{"compound": "lanthanum lutetium oxide", "space_group": "R3c", "method": "DFT (r2SCAN)", "unit cell volume (hexagonal axes, 30 atoms) [Å³]": 450.0}
{"compound": "CsKNaCl3", "space_group": "P21/m", "method": "r2SCAN+rVV10", "conventional cell volume [Å³]": 372.2, "number of atoms in the cell": 12}
{"compound": "BaPbZr2O6", "space_group": "Amm2", "method": "PET-OMat-S (machine-learned potential)", "volume of the conventional unit cell [Å³]": 302.2, "number of atoms in the cell": 20}
{"compound": "CdZn3Cr4O12", "space_group": "Im-3", "method": "PBE+U", "cell volume V [Å³]": 408.8, "number of formula units Z": 2}
{"compound": "MgV3N", "space_group": "Pm-3m", "method": "DFT (r2SCAN)", "unit cell volume [Å³]": 64.05, "number of formula units Z": 1}
{"compound": "NaPdH", "space_group": "P4/mmm", "method": "DFT (r2SCAN)", "unit cell volume [Å³]": 41.28, "number of atoms in the cell": 3}
{"compound": "α-silver orthovanadate", "method": "DFT-PBE", "volume of the unit cell [Å³]": 489.7, "number of formula units Z": 4, "volume per atom [Å³]": 15.30}
{"compound": "rock-salt lithium bromide", "method": "DFT-PBE", "unit cell volume (8 atoms) [Å³]": 167.3}
{"compound": "Pd3In2", "space_group": "P-3m1", "method": "DFT-PBEsol", "unit-cell volume (Z = 1) [Å³]": 92.31}
{"compound": "CrCo2In", "space_group": "I4/mmm", "method": "DFT-PBEsol", "unit cell volume (8 atoms) [Å³]": 101.9}
{"compound": "Ta2NbSe2S4", "space_group": "P3m1", "method": "r2SCAN+rVV10", "unit-cell volume (Z = 1) [Å³]": 190.4}
{"compound": "WSb2O6", "space_group": "Pc", "method": "r2SCAN+rVV10", "cell volume V [Å³]": 250.0, "number of atoms in the cell": 18}
{"compound": "HfZr3Mo2Ge4", "space_group": "Amm2", "method": "DFT (r2SCAN)", "unit cell volume [Å³]": 354.4, "number of atoms in the cell": 20, "volume per atom [Å³]": 17.72}
{"compound": "Fe3Cu4In", "space_group": "Pmmm", "method": "DFT-PBEsol", "cell volume V (8 atoms) [Å³]": 98.93}
{"compound": "BiMg2Se3F", "space_group": "Pc", "method": "r2SCAN+rVV10", "cell volume [Å³]": 1235, "number of formula units Z": 8}
{"compound": "GaAlSTeSe", "space_group": "P1", "method": "DFT-PBEsol", "cell volume V [Å³]": 519.1, "number of formula units Z": 4, "volume per atom [Å³]": 25.96}